Simulation summary

[r2SCAN] AgC4N3 (silver tricyanomethanide) (Ima2): calculated band gap = 3.8 eV
[r2SCAN] Tc5ZnGa3Si6 (C2): static dielectric constant = 47
[r2SCAN] CuHgO2 (P3m1) (remark: doubtful: it includes the strain energy of another functional's geometry): formation energy = -0.3 eV per atom
[GW (G0W0@PBE)] MgBe2N2 (P-3m1), +1% strain along [0001], no Poisson relaxation: calculated band gap = 5.5 eV